First-principles data

indium tin silicide In2Sn3Si2 (P-1, triclinic) by r²SCAN -> unit cell volume (Z = 4) 775.0 Å³, volume per atom 27.68 Å³
tin germanide SnGe (R-3m, rhombohedral) by LDA -> volume of the unit cell (hexagonal axes) 343.5 Å³, number of atoms in the cell 12
MgPd2In intermetallic (Fm-3m, cubic) by LAK -> unit cell volume (16 atoms) 282.9 Å³, volume per atom 17.68 Å³
indium gallium selenide In3GaSe4 (Cmmm, orthorhombic) by PBEsol -> volume of the unit cell 377.5 Å³, number of formula units Z 2
strontium europium oxide SrEu3O4 (Pm-3m, cubic) by r²SCAN -> unit cell volume (8 atoms) 131.0 Å³, volume per atom 16.38 Å³
AsAu4K2PSe8 (P222, orthorhombic) by PBEsol -> conventional cell volume (Z = 1) 437.6 Å³
L21 Co2MnSb by PBE -> cell volume 217.9 Å³, number of atoms in the cell 16
hafnium molybdenum vanadium oxide HfMo2VO8 (C222, orthorhombic) by r²SCAN (remark: not the ground state) -> unit cell volume (Z = 2) 303.4 Å³
Mo3Ga4 intermetallic (Immm, orthorhombic) by PBEsol -> cell volume 206.9 Å³, number of formula units Z 2
La8NO31RuTa7 (P1, triclinic) by r²SCAN -> unit cell volume (Z = 1) 656.6 Å³, volume per atom 13.68 Å³
gallium aluminum telluride GaAlTe3 (Cc, monoclinic) by r2SCAN+rVV10 -> unit cell volume (Z = 4) 632.2 Å³
scandium lead niobium oxide ScPb2NbO6 (P4/mmm, tetragonal) by r²SCAN -> unit cell volume 134.9 Å³, number of atoms in the cell 10
MoS2Se2W (Cm, monoclinic) by PET-MAD-S 1.6+D3(BJ) (machine-learned potential) -> unit cell volume 231.2 Å³, number of formula units Z 2, volume per atom 19.27 Å³
cesium rhodium oxide CsRhO2 (P6_3/mmc, hexagonal) by r2SCAN+rVV10 -> cell volume V 116.8 Å³, number of formula units Z 2, volume per atom 14.60 Å³
Ca2Ge3O12Sn2 (I4_1/acd, tetragonal) by r2SCANh -> cell volume V 1923 Å³, number of atoms in the cell 152
calcium lead titanium oxide CaPbTi2O6 (Amm2, orthorhombic) by r²SCAN -> volume of the conventional unit cell 254.0 Å³, number of formula units Z 2
Pb2SeTe (R-3m, rhombohedral) by r²SCAN -> unit cell volume (hexagonal axes) 385.0 Å³, number of atoms in the cell 12
rock-salt zirconium mononitride (Fm-3m, cubic) by PBEsol -> unit-cell volume 94.33 Å³, number of atoms in the cell 8
Fe10GeSi (C2/m, monoclinic) by PBEsol -> unit cell volume (24 atoms) 261.7 Å³, volume per atom 10.90 Å³
MgDy intermetallic (Pm-3m, cubic) by PBEsol -> unit cell volume (Z = 1) 53.67 Å³, volume per atom 26.83 Å³
K4Zn4H6Te3 (Cmc21) by r2SCAN+rVV10 -> conventional cell volume 1508 Å³, number of formula units Z 4
TiIrGe (Ima2) by PBEsol -> volume of the unit cell (36 atoms) 533.9 Å³
KTiO3 (C2/m) by PBEsol -> cell volume V (Z = 4) 243.4 Å³, volume per atom 12.17 Å³
Zn8AlGa (C2/m) by HISS -> cell volume 306.8 Å³, number of atoms in the cell 20, volume per atom 15.34 Å³
NbWC (P4/nmm) by r²SCAN -> cell volume (6 atoms) 78.66 Å³
rock-salt germanium(II) sulfide (Fm-3m, cubic) by PBEsol -> volume of the unit cell (Z = 4) 152.0 Å³
Ru3CuCo3 (R3m) by r²SCAN (remark: doubtful) -> volume of the conventional unit cell (hexagonal axes) 261.8 Å³, number of atoms in the cell 21
GeMoSi (I4mm, tetragonal) by LDA -> unit cell volume (6 atoms) 83.19 Å³, volume per atom 13.86 Å³
niobium vanadium tungsten selenide NbVWSe8 (Cm, monoclinic) by PET-MAD-S 1.6 (machine-learned potential) (remark: doubtful: it relaxed to a cell whose proportions differ from the given one's by over 8%) -> unit cell volume (Z = 2) 726.2 Å³, volume per atom 33.01 Å³
α-lithium metaaluminate (R-3m, rhombohedral) by PBEsol+D3(BJ) -> volume of the conventional unit cell (hexagonal axes, 12 atoms) 95.57 Å³
CaMg6Y intermetallic (P4/mmm, tetragonal) by r²SCAN -> volume of the conventional unit cell 209.6 Å³, number of formula units Z 1
silver gallium tin antimonide Ag4GaSnSb2 (Pmm2, orthorhombic) by TM (remark: doubtful: the cell isn't fully relaxed) -> unit cell volume 161.0 Å³, number of atoms in the cell 8, volume per atom 20.12 Å³